r²SCAN run on La3Ti2O7 (space group I4/mmm), (101) surface, ending in half a plane of La over O, La and O finished: work function φ = 2.10 eV
r²SCAN run on Y2Zr3Zn2 (space group R3m, rhombohedral), (10-11) face, terminated by half a layer of Zr over Zn and Y finished: work function φ = 3.13 eV
r²SCAN run on Pr3Rh2Sn2 (space group Pbcm), (111) surface finished: work function φ = 2.90 eV
r²SCAN run on Y8CuAl3 (space group P63mc, hexagonal), (10-11) face, terminated by Cu over Y3Al finished: work function φ = 3.43 eV
vdW-DF2 run on Ca2AgIn, (100) film, about 10 Å thick ({110} on the underlying cubic axes) finished: work function φ = 3.44 eV
r²SCAN run on Ta3AlC2 MAX phase, (10-12) face finished: work function φ = 3.82 eV
r²SCAN run on Ba6In2O (space group Fm-3m, cubic), (210) face, terminated by half a layer of Ba2In2 over Ba finished: work function φ = 2.34 eV
rev-vdW-DF2 run on Ti2Zn5Si (space group Pbam), (100) surface, 10.9 Å film finished: work function φ = 3.56 eV